Computed values

Sc$_2$InAl$_3$As$_6$ (Pm, No. 6) by DFT (r2SCAN) => ΔE$_f$ -0.64 eV per atom
BaCo$_2$GeAs (I4mm, No. 107) by DFT (r2SCAN) => average Bader volume of Ba 26.1 Å³, average Bader volume of Co 13.9 Å³, average Bader volume of Ge 22.6 Å³, average Bader volume of As 23.2 Å³
Cu$_2$CoGa (F$\bar{4}$3m, No. 216) by DFT (r2SCAN) => average Bader volume of Cu 11.7 Å³, average Bader volume of Co 11.9 Å³, average Bader volume of Ga 12.5 Å³
Ca$_5$Au$_6$Si$_4$ (Cm, No. 8) by DFT (r2SCAN) => average Bader charge of Ca 1.42 e, average Bader charge of Au -1.11 e, average Bader charge of Si -0.11 e
SrCaAu$_4$Sn$_2$ (R$\bar{3}$m, No. 166) by DFT (r2SCAN) => cell volume per atom 23.1 Å³ per atom
CsKTeSe (P3m1, No. 156) by RPA@r2SCAN => ΔE$_f$ -1.11 eV per atom
Nb$_2$Ga (I4/mmm, No. 139) by DFT (r2SCAN) => ΔE$_f$ -0.24 eV per atom
MgZr$_2$Cu$_2$ (P4/mbm, No. 127) by DFT (r2SCAN) => B$_0$ 106 GPa
Ta$_2$NbRu (P4/mmm, No. 123), -2.25% (100) biaxial strain by hybrid DFT (HSE06) => wavenumber of the lowest-lying optical phonon at the Brillouin zone centre (negative if imaginary) 128.3 cm-1
InSe (Pnnm, No. 58) by r2SCAN+rVV10 => average Bader charge of In 0.84 e, average Bader charge of Se -0.84 e
MnCu$_4$In (P6$_3$mc, No. 186) by DFT (r2SCAN) => magnetic moment per atom 0.71 μB per atom
Fe$_2$InSi (P4/mmm, No. 123) by DFT (r2SCAN) (remark: doubtful: it relaxed to a cell whose proportions differ from the given one's by over 8%; without LO-TO splitting) => highest phonon wavenumber at q = 0 (without LO–TO splitting) 303 cm-1